tetragonal Hf2GeAs3 (space group P-4m2, #115) / PBEsol / ρ(300 K): 32.8 μΩ·cm
Ca2Cu9Au (space group Immm) / r2SCAN / ρ(300 K): 6.7 μΩ·cm
tetragonal ZnPt2Ir (space group P4/mmm, #123) / PBEsol / ρ(300 K): 13.0 μΩ·cm
Heusler InCu2Dy / r2SCAN / ρ(300 K): 16.5 μΩ·cm
Mo6Ge2P (space group P-62m), on the lattice of V6Ge2P / PBEsol / ρ(300 K): 63.5 μΩ·cm
tetragonal Ru2LaSiP (space group I4mm, #107) / PBEsol / ρ(300 K): 21.9 μΩ·cm
hexagonal GaRhTh (space group P-62m, #189) / r2SCAN / ρ(300 K): 49.0 μΩ·cm
CrB-type NiZr / r2SCAN / ρ(300 K): 25.0 μΩ·cm; vs experiment: NiZr (amorphous): resistivity = 184 μΩ cm (metallic glass)
orthorhombic CuIr2Ca2 (space group Immm, #71) / r2SCAN / ρ(300 K): 10.0 μΩ·cm
half-Heusler BiCuMg (space group F-43m, #216) / PBEsol + SOC / ρ(300 K): 18.0 μΩ·cm
orthorhombic Ti5Ge4 (space group Pnma, #62) / PBEsol / ρ(300 K): 110.0 μΩ·cm
orthorhombic lanthanum tritelluride (space group Cmcm, #63) / PBEsol + SOC / ρ(300 K): 29.0 μΩ·cm
orthorhombic AgPd (space group Pmmn, #59) / PBEsol / ρ(300 K): 6.1 μΩ·cm
skutterudite NiSb3 / r2SCAN / ρ(300 K): 33.0 μΩ·cm
SrHg2In2 (space group I4/mmm) / r2SCAN / ρ(300 K): 20.0 μΩ·cm
CoPt5 (space group P4/mmm) / PBEsol / ρ(300 K): 12.0 μΩ·cm
tetragonal NiScMg (space group I4mm, #107) / PBEsol / ρ(300 K): 17.0 μΩ·cm
hexagonal Ga2InAu2 (space group P63/mmc, #194) / r2SCAN / ρ(300 K): 12.0 μΩ·cm
orthorhombic Ta2CSi (space group Pmn21, #31) / r2SCAN / ρ(300 K): 37.2 μΩ·cm
hexagonal Ti4ZnN3 (space group P63/mmc, #194) / r2SCAN / ρ(300 K): 67.0 μΩ·cm
tetragonal AlAgAu5 (space group P4/mmm, #123) / r2SCAN / ρ(300 K): 7.6 μΩ·cm
cubic AsTe (space group Fm-3m, #225) / PBEsol + SOC / ρ(300 K): 11.0 μΩ·cm
trigonal PdNi2Sb6 (space group P-31m, #162) / r2SCAN / ρ(300 K): 20.0 μΩ·cm
Cu7Si (space group Fm-3m) / r2SCAN / ρ(300 K): 6.4 μΩ·cm
hexagonal InHf4GeN2 (space group P-6m2, #187), lattice fixed to that of Hf4InSnN2 / PBEsol / ρ(300 K): 28.7 μΩ·cm
tetragonal RuLaGe3 (space group I4mm, #107) / r2SCAN / ρ(300 K): 28.0 μΩ·cm
hexagonal Al3PtTa2 (space group P63/mmc, #194) / r2SCAN / ρ(300 K): 20.5 μΩ·cm
orthorhombic Al3Ru4W (space group Pmmm, #47) / r2SCAN / ρ(300 K): 17.0 μΩ·cm
tetragonal SnNiCu2 (space group P4/mmm, #123) / PBEsol / ρ(300 K): 8.7 μΩ·cm
trigonal HfY2N3 (space group P-3m1, #164) / PBEsol + SOC / ρ(300 K): 14.0 μΩ·cm
trigonal Zr2Lu3N4 (space group P-3m1, #164) / PBEsol / ρ(300 K): 46.4 μΩ·cm
monoclinic W5V5Si6 (space group Cm, #8) / r2SCAN / ρ(300 K): 137.1 μΩ·cm